Simulation summary

ZrTiTa₂ (#216) by r2SCAN meta-GGA → reflectance dip wavelength 520 nm, reflectance at the dip 39 %
LaRu₂As₂ (#139) by r2SCAN meta-GGA → reflectance dip wavelength 620 nm, reflectance at the dip 44 %
Ti₂CuZn₅ (#139) by r2SCAN meta-GGA → reflectance dip wavelength 660 nm, reflectance at the dip 50 %
LuNiSi₂ (#63) by r2SCAN meta-GGA → reflectance dip wavelength 660 nm, reflectance at the dip 45 %
Au₂TiAl (#225) by r2SCAN meta-GGA → reflectance dip wavelength 570 nm, reflectance at the dip 39 %
Sc₂NSe (#166) by r2SCAN meta-GGA → reflectance dip wavelength 710 nm, reflectance at the dip 21 %
Cu₃MnS₄ (#121) by r2SCAN meta-GGA → reflectance dip wavelength 660 nm, reflectance at the dip 4 %
LuAg2 (I4/mmm) by r2SCAN meta-GGA → reflectance dip wavelength 580 nm, reflectance at the dip 43 %
LaZn₃Ga₄ (#123) by r2SCAN meta-GGA → reflectance dip wavelength 610 nm, reflectance at the dip 60 %
TaRu (#51) by r2SCAN meta-GGA → reflectance dip wavelength 540 nm, reflectance at the dip 53 %
Hf₂Ga₂Al₃ (#12) by r2SCAN meta-GGA → reflectance dip wavelength 590 nm, reflectance at the dip 50 %
Ti2VZn (P4/mmm) by r2SCAN meta-GGA → reflectance dip wavelength 570 nm, reflectance at the dip 48 %
Y₂Pt₃Zn (#194) by r2SCAN meta-GGA → reflectance dip wavelength 610 nm, reflectance at the dip 51 %
ZrB12 (Fm-3m) by r2SCAN meta-GGA → reflectance dip wavelength 590 nm, reflectance at the dip 18 %
LaZn₂Sn₂ (#139) by r2SCAN meta-GGA → reflectance dip wavelength 460 nm, reflectance at the dip 59 %
NbZnAl (#74) by r2SCAN meta-GGA → reflectance dip wavelength 470 nm, reflectance at the dip 50 %